DFT results

AgF2H (R-3m, no. 166), under biaxial strain of +2% in the (0001) plane / HSE / calculated Eg: 3.49 eV
K2AuBi (Cmcm) / rev-vdW-DF2 / density: 5.77 g cm⁻³ / ΔE vs. competing phases: -27 meV/atom
LiLuS2 (R-3m, no. 166), under biaxial strain of -1.5% in the (0001) plane / TM / effective mass of electrons: 0.41 mₑ
SrMoO3 (Ibam) / r²SCAN+U / effective mass of electrons: 1.40 mₑ